- O'3-NaNiO2, temperature: 300, grain: 1: r2SCAN+U (remark: without scattering by spins) maximum directional κ_L at 300 K from the r2SCAN+U phonon Boltzmann transport equation 30.23 W/(m K), orientation-averaged κ_ph at 300 K with all elements monoisotopic (Boltzmann transport, r2SCAN with a Hubbard U correction) 17.59 W/(m K), κ_L along a at 300 K (BTE, r2SCAN+U) 13.20 W/(m K), b-axis lattice thermal conductivity κ_l at T = 300 K from Boltzmann transport theory at the r²SCAN+U level 30.23 W/(m K), r²SCAN+U Boltzmann transport lattice thermal conductivity κ_lat along [001] at 300 K 8.61 W/(m K)
- BeCo2O4 [No. 186]: r2SCAN+U+rVV10 maximum directional κ_L at 300 K from the r2SCAN+U phonon Boltzmann transport equation 66.19 W/(m K)